Computed values

the study of a defect (r2SCAN+rVV10, against HSE06's band edges) gives Te at the I position (Te_{I}) in AlNaI4 in Pnma an acceptor-related emission peak energy of 1.92 eV and a defect formation energy at mid-gap under the most favorable growth conditions of 1.03 eV.